SnPdRhY (space group F-43m, no. 216) was studied in r2SCAN, where its ⟨V_Bader⟩(Y) equals 13.6 Å^3, its ⟨V_Bader⟩(Rh) equals 21.1 Å^3, its ⟨V_Bader⟩(Pd) equals 19.9 Å^3 and its ⟨V_Bader⟩(Sn) equals 20.0 Å^3.
Within r2SCAN, MgBa₃Ge₂ (space group Ibam, no. 72) is found to have a ⟨V_Bader⟩(Ba) of 33.2 Å^3, a ⟨V_Bader⟩(Mg) of 9.2 Å^3 and a ⟨V_Bader⟩(Ge) of 51.2 Å^3.
Within r2SCAN, Al₃AuCuNiZr₃ (space group P-6, no. 174) is found to have a ⟨V_Bader⟩(Zr) of 14.7 Å^3, a ⟨V_Bader⟩(Ni) of 24.5 Å^3, a ⟨V_Bader⟩(Cu) of 21.9 Å^3, a ⟨V_Bader⟩(Au) of 29.8 Å^3 and a ⟨V_Bader⟩(Al) of 10.8 Å^3.
Within r2SCAN+U, UGeCl6 (space group R-3) is found to have a ⟨V_Bader⟩(U) of 19.2 Å^3, a ⟨V_Bader⟩(Ge) of 16.4 Å^3 and a ⟨V_Bader⟩(Cl) of 31.7 Å^3.
In₃PtBa₂ (space group Cm, no. 8) was studied in r2SCAN, where its ⟨V_Bader⟩(Ba) equals 29.3 Å^3, its ⟨V_Bader⟩(Pt) equals 32.5 Å^3 and its ⟨V_Bader⟩(In) equals 31.0 Å^3.
V₂CrScO₆ (space group P1, no. 1) was studied in r2SCAN+U, where its ⟨V_Bader⟩(Sc) equals 8.4 Å^3, its ⟨V_Bader⟩(Cr) equals 7.9 Å^3, its ⟨V_Bader⟩(V) equals 8.0 Å^3 and its ⟨V_Bader⟩(O) equals 12.0 Å^3.
SnY₃Rb₃Se₈ (space group R-3m, no. 166) was studied in r2SCAN+rVV10, where its ⟨V_Bader⟩(Rb) equals 28.6 Å^3, its ⟨V_Bader⟩(Y) equals 15.2 Å^3, its ⟨V_Bader⟩(Sn) equals 17.5 Å^3 and its ⟨V_Bader⟩(Se) equals 38.3 Å^3.
Within r2SCAN+rVV10, CuC₁₀N₂H₆I₄Br₂ (space group P-1, no. 2) is found to have a ⟨V_Bader⟩(Cu) of 12.3 Å^3, a ⟨V_Bader⟩(C) of 10.4 Å^3, a ⟨V_Bader⟩(N) of 11.8 Å^3, a ⟨V_Bader⟩(H) of 6.2 Å^3, a ⟨V_Bader⟩(I) of 43.3 Å^3 and a ⟨V_Bader⟩(Br) of 39.4 Å^3.
ZnAgCsI₄ (space group P2₁/m, no. 11) was studied in r2SCAN+rVV10, where its ⟨V_Bader⟩(Cs) equals 41.0 Å^3, its ⟨V_Bader⟩(Ag) equals 24.2 Å^3, its ⟨V_Bader⟩(Zn) equals 14.9 Å^3 and its ⟨V_Bader⟩(I) equals 48.2 Å^3.
Within r2SCAN, Rh₄Ru (space group I4/m, no. 87) is found to have a ⟨V_Bader⟩(Ru) of 13.5 Å^3 and a ⟨V_Bader⟩(Rh) of 13.7 Å^3.
Within r2SCAN, Y2PtAu (space group Amm2) is found to have a ⟨V_Bader⟩(Y) of 15.6 Å^3, a ⟨V_Bader⟩(Pt) of 30.9 Å^3 and a ⟨V_Bader⟩(Au) of 29.8 Å^3.
Within r2SCAN, Cr₃Ti₂Si (space group R-3m, no. 166) is found to have a ⟨V_Bader⟩(Ti) of 10.6 Å^3, a ⟨V_Bader⟩(Cr) of 13.7 Å^3 and a ⟨V_Bader⟩(Si) of 17.1 Å^3.
Within r2SCAN, La₃CaO₄Se₃ (space group Amm2, no. 38) is found to have a ⟨V_Bader⟩(Ca) of 13.0 Å^3, a ⟨V_Bader⟩(La) of 20.2 Å^3, a ⟨V_Bader⟩(O) of 14.7 Å^3 and a ⟨V_Bader⟩(Se) of 32.4 Å^3.
Within r2SCAN+rVV10, PaCe₂Tl₂S₆ (space group C2/m, no. 12) is found to have a ⟨V_Bader⟩(Tl) of 32.5 Å^3, a ⟨V_Bader⟩(Ce) of 20.7 Å^3, a ⟨V_Bader⟩(Pa) of 20.3 Å^3 and a ⟨V_Bader⟩(S) of 32.4 Å^3.
Within r2SCAN+U, AuUP₂O₈ (space group C2/m, no. 12) is found to have a ⟨V_Bader⟩(Au) of 32.7 Å^3, a ⟨V_Bader⟩(U) of 15.6 Å^3, a ⟨V_Bader⟩(P) of 2.9 Å^3 and a ⟨V_Bader⟩(O) of 17.1 Å^3.
Au₂Cu (space group I4/mmm, no. 139) was studied in r2SCAN, where its ⟨V_Bader⟩(Cu) equals 10.9 Å^3 and its ⟨V_Bader⟩(Au) equals 17.9 Å^3.
SrLiK₂Cl₅ (space group Cmc2₁, no. 36) was studied in r2SCAN+rVV10, where its ⟨V_Bader⟩(K) equals 20.8 Å^3, its ⟨V_Bader⟩(Li) equals 3.7 Å^3, its ⟨V_Bader⟩(Sr) equals 18.5 Å^3 and its ⟨V_Bader⟩(Cl) equals 35.2 Å^3.
Mo₆Ta₂Ti (space group P-31m, no. 162) was studied in r2SCAN, where its ⟨V_Bader⟩(Ti) equals 10.4 Å^3, its ⟨V_Bader⟩(Ta) equals 15.4 Å^3 and its ⟨V_Bader⟩(Mo) equals 17.3 Å^3.
WSb₃P₆O₂₄ (space group R3, no. 146) was studied in r2SCAN+U, where its ⟨V_Bader⟩(W) equals 8.5 Å^3, its ⟨V_Bader⟩(Sb) equals 12.1 Å^3, its ⟨V_Bader⟩(P) equals 2.9 Å^3 and its ⟨V_Bader⟩(O) equals 16.5 Å^3.
Within r2SCAN, TiMoP2 (space group P-3m1) is found to have a ⟨V_Bader⟩(Ti) of 9.6 Å^3, a ⟨V_Bader⟩(Mo) of 13.5 Å^3 and a ⟨V_Bader⟩(P) of 18.0 Å^3.
Within r2SCAN, Au₅Ag₆Pt (space group Immm, no. 71) is found to have a ⟨V_Bader⟩(Pt) of 18.8 Å^3, a ⟨V_Bader⟩(Ag) of 15.5 Å^3 and a ⟨V_Bader⟩(Au) of 18.7 Å^3.
Within r2SCAN, AuRu₃Y₄ (space group P4/mmm, no. 123) is found to have a ⟨V_Bader⟩(Y) of 14.6 Å^3, a ⟨V_Bader⟩(Ru) of 25.5 Å^3 and a ⟨V_Bader⟩(Au) of 28.0 Å^3.
Within r2SCAN+rVV10, Sn₃AgTe₄ (space group P2/c, no. 13) is found to have a ⟨V_Bader⟩(Ag) of 21.3 Å^3, a ⟨V_Bader⟩(Sn) of 24.5 Å^3 and a ⟨V_Bader⟩(Te) of 35.0 Å^3.
LaYAs₂O₈ (space group I-4, no. 82) was studied in r2SCAN, where its ⟨V_Bader⟩(La) equals 17.1 Å^3, its ⟨V_Bader⟩(Y) equals 12.4 Å^3, its ⟨V_Bader⟩(As) equals 7.0 Å^3 and its ⟨V_Bader⟩(O) equals 13.3 Å^3.
Within r2SCAN, NiGeP (space group P2₁/c, no. 14) is found to have a ⟨V_Bader⟩(Ni) of 11.3 Å^3, a ⟨V_Bader⟩(Ge) of 15.3 Å^3 and a ⟨V_Bader⟩(P) of 16.6 Å^3.
Within r2SCAN+rVV10, TaBaSe₃ (space group P6₃/mmc, no. 194) is found to have a ⟨V_Bader⟩(Ba) of 27.4 Å^3, a ⟨V_Bader⟩(Ta) of 13.3 Å^3 and a ⟨V_Bader⟩(Se) of 29.9 Å^3.
Within r2SCAN+U, MoV₂TiO₆ (space group R3, no. 146) is found to have a ⟨V_Bader⟩(Ti) of 7.0 Å^3, a ⟨V_Bader⟩(V) of 8.6 Å^3, a ⟨V_Bader⟩(Mo) of 12.1 Å^3 and a ⟨V_Bader⟩(O) of 11.9 Å^3.
Within r2SCAN, Au₂Ag₂Ca₃ (space group Cmmm, no. 65) is found to have a ⟨V_Bader⟩(Ca) of 14.9 Å^3, a ⟨V_Bader⟩(Ag) of 34.3 Å^3 and a ⟨V_Bader⟩(Au) of 28.7 Å^3.
Tb₂O₇Se₂ (space group P4₂/ncm, no. 138) was studied in r2SCAN, where its ⟨V_Bader⟩(Tb) equals 13.4 Å^3, its ⟨V_Bader⟩(Se) equals 14.7 Å^3 and its ⟨V_Bader⟩(O) equals 12.9 Å^3.
Within r2SCAN, Zn₄HfMg (space group P6/mmm, no. 191) is found to have a ⟨V_Bader⟩(Mg) of 6.5 Å^3, a ⟨V_Bader⟩(Hf) of 15.6 Å^3 and a ⟨V_Bader⟩(Zn) of 19.3 Å^3.
HgNaFrTe₂ (space group Cmme, no. 67) was studied in r2SCAN+rVV10, where its ⟨V_Bader⟩(Fr) equals 46.2 Å^3, its ⟨V_Bader⟩(Na) equals 10.8 Å^3, its ⟨V_Bader⟩(Hg) equals 33.2 Å^3 and its ⟨V_Bader⟩(Te) equals 53.6 Å^3.
Sc12Ni6Ag (space group Im-3) was studied in r2SCAN, where its ⟨V_Bader⟩(Sc) equals 14.2 Å^3, its ⟨V_Bader⟩(Ni) equals 24.3 Å^3 and its ⟨V_Bader⟩(Ag) equals 38.4 Å^3.